Calculated properties

When TiV3O8 (P1) is calculated with r²SCAN+U, the lattice vibrational entropy at 50 K is 6 J/(mol K), the lattice vibrational entropy at 100 K is 34 J/(mol K), the lattice vibrational entropy at 200 K is 115 J/(mol K), the lattice vibrational entropy at 298 K is 192 J/(mol K), the lattice vibrational entropy at 600 K is 366 J/(mol K) and the lattice vibrational entropy at 1000 K is 511 J/(mol K).
When Ca2Pd3In5 (No. 36) is calculated with DFT-r2SCAN, the E above hull is 37 meV/atom, the E_coh is 3.50 eV/atom, the N(E_F) is 0.46 per eV per atom, the Sommerfeld parameter γ from the bare DOS at E_F is 10.8 mJ/(mol K²) and the density is 7.34 g/cm³.
We ran PBEsol+DMFT on NbS (No. 187) (+1.5% [1-100] uniaxial strain) and found that its coefficient of the T-linear term in the electronic heat capacity is 3.754 mJ/(mol K²).
When SrMg2Sn2 (No. 129) is calculated with DFT-r2SCAN, the E above hull is 0.0 meV/atom, the E_coh is 2.85 eV/atom, the N(E_F) is 0.18 per eV per atom, the Sommerfeld parameter γ from the bare DOS at E_F is 2.15 mJ/(mol K²), the density is 4.42 g/cm³ and the formation energy with SOC is -0.503 eV/atom.
We ran PBEsol+DMFT on Cu2CrSe4 (No. 111) and found that its coefficient of the T-linear term in the electronic heat capacity is 1.484 mJ/(mol K²).
When Hf3NiIr2ZnGa2 (No. 38) is calculated with DFT-r2SCAN, the E above hull is 31 meV/atom, the E_coh is 5.80 eV/atom, the N(E_F) is 0.64 per eV per atom, the Sommerfeld parameter γ from the bare DOS at E_F is 13.50 mJ/(mol K²), the density is 13.48 g/cm³ and the formation energy with SOC is -0.790 eV/atom.
We ran DFT-r2SCAN on Mn2TaAl (No. 123) and found that its E above hull is 60 meV/atom, its E_coh is 4.68 eV/atom, its N(E_F) is 0.44 per eV per atom, its Sommerfeld parameter γ from the bare DOS at E_F is 4.12 mJ/(mol K²), its density is 9.11 g/cm³ and its formation energy with SOC is -0.185 eV/atom.
When Sc3In5 (Cmmm) is calculated with DFT-r2SCAN, the E above hull is 22 meV/atom, the E_coh is 3.48 eV/atom, the N(E_F) is 0.45 per eV per atom, the Sommerfeld parameter γ from the bare DOS at E_F is 8.40 mJ/(mol K²) and the density is 6.54 g/cm³.
When Ca3SnSe4 (Cmmm) is calculated with DFT-r2SCAN, the lowest zone-center optical phonon frequency (negative if imaginary) is 55.56 cm-1, the average linear thermal expansion coefficient at room temperature is 16.37 ×10⁻⁶ K⁻¹, the Grüneisen coefficient at a temperature of 300 K is 1.720, the C_p at room temperature is 196.96 J/(mol K) and the entropy at 298.15 K is 305.20 J/(mol K).
When K2NbF7 (No. 14) is calculated with DFT-r2SCAN, the lattice vibrational entropy at 50 K is 35 J/(mol K), the lattice vibrational entropy at 100 K is 95 J/(mol K), the lattice vibrational entropy at 200 K is 197 J/(mol K), the lattice vibrational entropy at 298 K is 276 J/(mol K), the lattice vibrational entropy at 600 K is 434 J/(mol K) and the lattice vibrational entropy at 1000 K is 558 J/(mol K).
When a-In0.68Ga0.32O1.5 is calculated with r²SCAN+rVV10 (remark: a learned potential made the glass), the vibrational entropy S_vib at room temperature is 2.62 k_B per atom and the ZPE is 63.2 meV/atom.
We ran DFT-r2SCAN on Sc6GaSe3S2 (C2/m) and found that its E above hull is 51 meV/atom, its E_coh is 5.10 eV/atom, its N(E_F) is 0.49 per eV per atom, its Sommerfeld parameter γ from the bare DOS at E_F is 13.7 mJ/(mol K²) and its density is 4.52 g/cm³.
When VTiMoS6 (No. 156) is calculated with PBEsol+DMFT, the coefficient of the T-linear term in the electronic heat capacity is 12.510 mJ/(mol K²).
We ran PBEsol+DMFT on the (010) surface of TaWMo2 (Immm) (4.5 Å film) and found that its coefficient of the T-linear term in the electronic heat capacity is 10.960 mJ/(mol K²).
When Sc3ZrC2S2 (P3m1) is calculated with DFT-r2SCAN, the E above hull is 37 meV/atom, the E_coh is 6.41 eV/atom, the N(E_F) is 0.27 per eV per atom, the Sommerfeld parameter γ from the bare DOS at E_F is 5.12 mJ/(mol K²) and the density is 4.24 g/cm³.
We ran DFT-r2SCAN on CaY4Ag5 (P4/mmm) and found that its E above hull is 6 meV/atom, its E_coh is 3.61 eV/atom, its N(E_F) is 0.60 per eV per atom, its Sommerfeld parameter γ from the bare DOS at E_F is 14.1 mJ/(mol K²) and its density is 6.44 g/cm³.
When TiRuRhGa (No. 216) is calculated with DFT-r2SCAN, the molar heat capacity at constant volume at 50 K is 15.2 J/(mol K), the molar heat capacity at constant volume at 100 K is 52.8 J/(mol K), the molar heat capacity at constant volume at 200 K is 83.2 J/(mol K), the molar heat capacity at constant volume at 298 K is 92.0 J/(mol K), the molar heat capacity at constant volume at 600 K is 97.6 J/(mol K) and the molar heat capacity at constant volume at 1000 K is 99.2 J/(mol K).
When Ba2Rh5Si4 (No. 69) is calculated with DFT-r2SCAN, the E above hull is 60 meV/atom, the E_coh is 5.39 eV/atom, the N(E_F) is 0.55 per eV per atom, the Sommerfeld parameter γ from the bare DOS at E_F is 14.3 mJ/(mol K²) and the density is 7.22 g/cm³.
We ran DFT-r2SCAN on GdPt2Si (No. 62) and found that its E above hull is 3 meV/atom, its E_coh is 6.21 eV/atom, its N(E_F) is 0.36 per eV per atom, its Sommerfeld parameter γ from the bare DOS at E_F is 3.40 mJ/(mol K²), its density is 13.47 g/cm³ and its formation energy with SOC is -1.170 eV/atom.
When TiCuZn (P-6m2) is calculated with DFT-r2SCAN, the E above hull is 53 meV/atom, the E_coh is 3.51 eV/atom, the N(E_F) is 0.59 per eV per atom, the Sommerfeld parameter γ from the bare DOS at E_F is 4.20 mJ/(mol K²) and the density is 7.10 g/cm³.
When Li2VBr4 (No. 65) is calculated with r²SCAN+U, the molar heat capacity at constant volume at 50 K is 63.0 J/(mol K), the molar heat capacity at constant volume at 100 K is 121.1 J/(mol K), the molar heat capacity at constant volume at 200 K is 156.8 J/(mol K), the molar heat capacity at constant volume at 298 K is 165.9 J/(mol K), the molar heat capacity at constant volume at 600 K is 172.2 J/(mol K) and the molar heat capacity at constant volume at 1000 K is 173.6 J/(mol K).
We ran DFT-r2SCAN on Rh3Ir2Pt3 (Immm) and found that its E above hull is 35 meV/atom, its E_coh is 5.95 eV/atom, its N(E_F) is 1.22 per eV per atom, its Sommerfeld parameter γ from the bare DOS at E_F is 22.96 mJ/(mol K²), its density is 18.4 g/cm³ and its formation energy with SOC is -0.011 eV/atom.
We ran DFT-r2SCAN on LaFeSi2 (No. 63) and found that its lattice vibrational entropy at 50 K is 8.0 J/(mol K), its lattice vibrational entropy at 100 K is 32.4 J/(mol K), its lattice vibrational entropy at 200 K is 79.2 J/(mol K), its lattice vibrational entropy at 298 K is 113.6 J/(mol K), its lattice vibrational entropy at 600 K is 179.6 J/(mol K) and its lattice vibrational entropy at 1000 K is 229.6 J/(mol K).
When Nd4O4Se3 (Amm2) is calculated with DFT-r2SCAN, the lattice vibrational entropy at 50 K is 35 J/(mol K), the lattice vibrational entropy at 100 K is 109 J/(mol K), the lattice vibrational entropy at 200 K is 233 J/(mol K), the lattice vibrational entropy at 298 K is 323 J/(mol K), the lattice vibrational entropy at 600 K is 503 J/(mol K) and the lattice vibrational entropy at 1000 K is 640 J/(mol K).
When Ni2Co3RuSi4 (No. 25) is calculated with PBEsol+DMFT, the coefficient of the T-linear term in the electronic heat capacity is 16.08 mJ/(mol K²).
When Y3Ni2Ag (P4/mmm) is calculated with PBEsol+DMFT, the coefficient of the T-linear term in the electronic heat capacity is 11.676 mJ/(mol K²).
When cementite-type Pd3P is calculated with PBEsol, harmonic, at constant volume, the PBEsol harmonic phonon heat capacity C_V at 298 K is 92.4 J/(mol K).
When Ti4NbIr5 (P4/mmm) is calculated with DFT-r2SCAN, the E above hull is 37 meV/atom, the E_coh is 6.95 eV/atom, the N(E_F) is 0.70 per eV per atom, the Sommerfeld parameter γ from the bare DOS at E_F is 16.4 mJ/(mol K²), the density is 13.73 g/cm³ and the formation energy with SOC is -0.869 eV/atom.
When La2Zn2In3 (No. 63) is calculated with DFT-r2SCAN, the E above hull is 44 meV/atom, the E_coh is 3.11 eV/atom, the N(E_F) is 0.30 per eV per atom, the Sommerfeld parameter γ from the bare DOS at E_F is 4.90 mJ/(mol K²) and the density is 6.96 g/cm³.
When NbVTe4 (No. 10) is calculated with r²SCAN+rVV10, the E above hull is 62 meV/atom, the E_coh is 4.11 eV/atom, the N(E_F) is 0.29 per eV per atom, the Sommerfeld parameter γ from the bare DOS at E_F is 4.14 mJ/(mol K²), the density is 6.62 g/cm³ and the formation energy with SOC is -0.482 eV/atom.
When ZrCoBe (No. 62) is calculated with r²SCAN, harmonic, at constant volume, the harmonic vibrational heat capacity at 298 K calculated with r2SCAN is 63.9 J/(mol K).
When Pb2HfNbO6 (No. 123) (P4/mmm chemical order, 33% hetero-pairs) is calculated with PBEsol+DMFT, the coefficient of the T-linear term in the electronic heat capacity is 15.14 mJ/(mol K²).